Calculated properties

| Crystal | Space group | System | Method | Result |
|---|---|---|---|---|
| Ba3AuBi3 intermetallic | #44 | - | r2SCAN+rVV10 | computed band gap with spin-orbit coupling 0.00 eV |
| LaAuIn4 intermetallic | #63 | - | r2SCAN | computed band gap with spin-orbit coupling 0.00 eV |
| NbPtBe intermetallic | #62 | - | r2SCAN | computed band gap with spin-orbit coupling 0.00 eV |
| BaxSr1−xCu2O2 (x = 0.75) | #141 | substitutionally disordered alloy | HSE06 | computed band gap with spin-orbit coupling 2.68 eV; computed gap bowing 0.14 eV |
| barium gold aluminum germanide (BaAuAl2Ge) | #107 | - | r2SCAN | computed band gap with spin-orbit coupling 0.00 eV |
| manganese platinum telluride (MnPt2Te6) | #12 | - | r2SCAN+rVV10 | computed band gap with spin-orbit coupling 0.00 eV |
| tungsten iron boride (WFeB3) | #63 | - | r2SCAN | computed band gap with spin-orbit coupling 0.00 eV |
| TaNi2Pt8 | C2/m | - | r2SCAN | computed band gap with spin-orbit coupling 0.00 eV |